{"formula": "Mo7Ta16CrO48", "sg": "P1, No. 1", "xc": "r²SCAN+U", "remark": "the magnetic order is undecided", "total magnetic moment per atom [Bohr magnetons per atom]": 0.03}
{"formula": "AgSr2LiO4", "sg": "P4/mmm, No. 123", "case": "+3% [001] uniaxial strain", "xc": "MACE-MPA-0+D3(BJ) (machine-learned potential)", "lowest optical phonon frequency at Γ (imaginary shown as negative) [cm-1]": 82.74}